r2SCAN+D3(BJ) gives the (100) surface plane of TiNbO$_4$ [Pmma] (3.9 Å film) a density of electronic states g(E) within roughly 0.2 eV on either side of the Fermi level of 0.211 states/eV per atom, a spin polarization ratio near the Fermi energy of 99.19 % and a highest spin magnetic moment among all atomic sites of 0.358 Bohr magnetons.

HSE06 predicts that IrRhZnAl [F$\bar{4}$3m] (-2.4% biaxial strain in the (110) plane, other dimensions held) has a density of electronic states g(E) within roughly 0.2 eV on either side of the Fermi level of 0.180 states/eV per atom, an average v$_F$ of 12.41 10⁵ m/s, a strain energy per atom of 27.65 meV per atom and an average in-plane normal stress (+ tensile, − compressive) of -14.84 GPa.

r²SCAN predicts that Au$_2$Sn [I4/mmm] has a density of electronic states g(E) within roughly 0.2 eV on either side of the Fermi level of 0.284 states/eV per atom and an average v$_F$ of 11.25 10⁵ m/s.

PBEsol gives TaTiVMo$_5$ [I4mm] a density of electronic states g(E) within roughly 0.2 eV on either side of the Fermi level of 0.659 states/eV per atom.

LDA gives the (100) surface of YbRu2Ge2 [I4/mmm] (6.3 Å film) (remark: doubtful) a density of electronic states g(E) within roughly 0.2 eV on either side of the Fermi level of 0.660 states/eV per atom.

revTPSS gives orthorhombic Ti$_3$Sn (at 12 GPa) a density of electronic states g(E) within roughly 0.2 eV on either side of the Fermi level of 0.826 states/eV per atom.

r²SCAN gives CsRbRhCl4Br2 [I-4m2] a density of electronic states g(E) within roughly 0.2 eV on either side of the Fermi level of 0.665 states/eV per atom, a spin polarization ratio near the Fermi energy of -94.36 % and a highest spin magnetic moment among all atomic sites of 0.561 Bohr magnetons.

LDA gives the (11-20) surface of VS [P-6m2] (7.8 Å film) a density of electronic states g(E) within roughly 0.2 eV on either side of the Fermi level of 0.701 states/eV per atom, a spin polarization ratio near the Fermi energy of 14.31 % and a highest spin magnetic moment among all atomic sites of 1.987 Bohr magnetons.

SCAN predicts that MgCo [P4/mmm] has a density of electronic states g(E) within roughly 0.2 eV on either side of the Fermi level of 0.316 states/eV per atom, an average v$_F$ of 5.586 10⁵ m/s, a spin polarization ratio near the Fermi energy of -7.61 % and a highest spin magnetic moment among all atomic sites of 1.398 Bohr magnetons.

HSE06 gives LaPt$_2$Zn$_3$ [P6/mmm] (on the lattice of SrPt2Zn3) a density of electronic states g(E) within roughly 0.2 eV on either side of the Fermi level of 0.389 states/eV per atom.

r2SCAN+rVV10 predicts that TiZrNi [I4mm] has a density of electronic states g(E) within roughly 0.2 eV on either side of the Fermi level of 1.104 states/eV per atom, an average v$_F$ of 2.426 10⁵ m/s, a Drude plasma energy ħω_p averaged over directions of 3.928 eV, a Drude plasma frequency for light polarized in the basal plane of 4.095 eV, a Drude plasma frequency for light polarized along c of 3.569 eV and a direction-averaged ρλ of 10.80 10⁻¹⁶ Ω m².

MVS predicts that Y$_2$Pt$_6$Al [C2/m] has a density of electronic states g(E) within roughly 0.2 eV on either side of the Fermi level of 0.409 states/eV per atom.

r2SCAN+SOC gives In$_4$PN$_2$Sb [P$\bar{4}$m2] a density of electronic states g(E) within roughly 0.2 eV on either side of the Fermi level of 0.225 states/eV per atom.

PBEsol gives Hf$_2$TiN [P6$_3$/mmc] a density of electronic states g(E) within roughly 0.2 eV on either side of the Fermi level of 0.910 states/eV per atom, a Voigt–Reuss–Hill shear modulus of 85.48 GPa, a polycrystalline Young's modulus (Hill) of 216.8 GPa, a C11 of 290.3 GPa, a C12 of 115.5 GPa and a C13 of 72.77 GPa.

rMS-RPBEl gives Y$_2$PtZn [P4/mmm] a density of electronic states g(E) within roughly 0.2 eV on either side of the Fermi level of 0.526 states/eV per atom and an average v$_F$ of 5.429 10⁵ m/s.

TPSS predicts that Li$_5$Ni [P$\bar{6}$2m] has a density of electronic states g(E) within roughly 0.2 eV on either side of the Fermi level of 0.386 states/eV per atom.

PBEsol+SOC gives Mn2CoGe [F-43m] (remark: doubtful: the result may owe much to the strain of another method's geometry) a density of electronic states g(E) within roughly 0.2 eV on either side of the Fermi level of 1.083 states/eV per atom, a highest spin magnetic moment among all atomic sites of 3.148 Bohr magnetons and a maximum absolute local orbital moment of 0.055 Bohr magnetons.

LDA predicts that Bi2Te3-type In2Te3 [R-3m] (+3% uniaxial strain along [11-20]) (remark: doubtful: the result may owe much to the strain of another method's geometry) has a density of electronic states g(E) within roughly 0.2 eV on either side of the Fermi level of 0.322 states/eV per atom.

PBEsol predicts that TiW$_2$Ru$_5$Al$_2$ [P4/mmm] has a density of electronic states g(E) within roughly 0.2 eV on either side of the Fermi level of 0.631 states/eV per atom, a Voigt–Reuss–Hill shear modulus of 122.8 GPa, a polycrystalline Young's modulus (Hill) of 318.3 GPa, a C11 of 410.4 GPa, a C12 of 161.0 GPa and a C13 of 205.6 GPa.

AM05 gives TaNiGa$_2$ [P4/mmm] a density of electronic states g(E) within roughly 0.2 eV on either side of the Fermi level of 0.510 states/eV per atom.

TM gives Mn$_3$Ge [Pm$\bar{3}$m] (-3% uniaxial strain along [001]) a density of electronic states g(E) within roughly 0.2 eV on either side of the Fermi level of 1.002 states/eV per atom, an average v$_F$ of 2.092 10⁵ m/s, a spin polarization ratio near the Fermi energy of 39.71 % and a highest spin magnetic moment among all atomic sites of 1.842 Bohr magnetons. Experimentally, unstrained Mn3Ge (D0_19, P63/mmc) has an ordered moment of 2.4 μB (for Mn, 77 K, composition Mn3.4Ge).

r2SCAN+rVV10 gives Y4RuCu3 [P4/mmm] a density of electronic states g(E) within roughly 0.2 eV on either side of the Fermi level of 0.622 states/eV per atom.

PBEsol gives MgLu$_2$Ag [Fm$\bar{3}$m] a density of electronic states g(E) within roughly 0.2 eV on either side of the Fermi level of 0.827 states/eV per atom, an average v$_F$ of 3.808 10⁵ m/s, a Voigt–Reuss–Hill shear modulus of 25.51 GPa, a polycrystalline Young's modulus (Hill) of 67.37 GPa, a C11 of 80.30 GPa and a C12 of 53.65 GPa.

HISS gives Ba2Cu4Sn3Bi [P-4m2] (+2% biaxial strain in the (100) plane) (remark: doubtful) a density of electronic states g(E) within roughly 0.2 eV on either side of the Fermi level of 0.437 states/eV per atom.